First-principles data

VReTcP [I-4]; PBE; calculated density 11.27 g/cc; formation energy with respect to competing phases 31 meV atom⁻¹; atomisation energy per atom 6.36 eV atom⁻¹; DOS at the Fermi level 0.67 per eV per atom
SrAuP [P6_3/mmc]; r2SCAN; magnetic moment per atom 0.00 Bohr magnetons per atom
Be10P2Se7 [P3m1]; an independent-particle absorption spectrum (r2SCAN+rVV10, shifted to HSE06's gap); IPA optical dielectric constant 6.18; long-wavelength birefringence in the independent-particle approximation 0.009; n(0) (IPA) 2.49; polarization-dependent absorption edge shift 0.39 eV; theoretical energy of the absorption threshold above the fundamental gap 1.52 eV
CuAu-ordered CuAlSe2; HSE06+D3; theoretical energy band gap 2.09 eV; vs experiment: CuAlSe2 (chalcopyrite, I-42d): band gap 2.7 eV (direct)